Computed values

Q: What does PBEsol give for monoclinic Zn6TaV3O16 (Cm)?
A: The cell volume V is 587.4 Å³ and the number of atoms in the cell is 52.

Q: What does r2SCAN give for rhombohedral Ni6CoCu2In6 (R-3)?
A: The unit cell volume (hexagonal axes) is 711.6 Å³ and the number of formula units Z is 3.

Task: estimate the r2SCAN result for triclinic CuZr2O5 (P-1).
Answer: conventional cell volume (16 atoms) 192.3 Å³

Q: What does PBEsol give for monoclinic CaHfF6 (C2/m)?
A: The volume of the conventional unit cell (Z = 2) is 306.0 Å³.

Q: What does PBEsol give for tetragonal ScAu4 (I4/m)?
A: The unit cell volume is 172.2 Å³ and the number of formula units Z is 2.

Q: What does r2SCAN give for orthorhombic Ni3Ge2P (Cmcm)?
A: The unit-cell volume is 317.5 Å³, the number of formula units Z is 4 and the volume per atom is 13.23 Å³.

Q: What does PET-OMat-S (machine-learned potential) give for orthorhombic ScPtCoCu (Pmmm)?
A: The conventional cell volume is 56.92 Å³ and the number of formula units Z is 1.

Task: estimate the r2SCAN+rVV10 result for KHPo (Pm).
Answer: volume of the conventional unit cell (Z = 2) 180.8 Å³ and volume per atom 30.13 Å³